formula & space group & theory & result \\
\hline
C$_4$H$_4$N$_8$ & P2$_1$/c & r²SCAN+rVV10 & volume of the unit cell 314.2 Å³; number of atoms in the cell 32; volume per atom 9.820 Å³ \\
SrCdAg$_5$ & I$\bar{4}$m2 & r²SCAN+D3(BJ)-ATM & conventional cell volume 287.4 Å³; number of atoms in the cell 14 \\
LiF & Fm-3m & PET-OMAD-S (machine-learned potential) & cell volume V 64.12 Å³; number of atoms in the cell 8; volume per atom 8.015 Å³ \\
CO$_2$-V & - & r²SCAN+D3(BJ)-ATM & conventional cell volume 90.25 Å³; number of atoms in the cell 12 \\
C15 LaOs2 & Fd-3m & HSE06 & unit cell volume 454.9 Å³; number of atoms in the cell 24 \\
CsLiBi$_2$S$_4$ & Cmcm & PBE & unit cell volume (32 atoms) 864.6 Å³ \\
ZnInGaTe$_4$ & I$\bar{4}$ & r²SCAN+D4 & cell volume V 446.7 Å³; number of formula units Z 2 \\
rock salt SiC & Fm$\bar{3}$m & rev-vdW-DF2 & unit cell volume 66.62 Å³; number of atoms in the cell 8 \\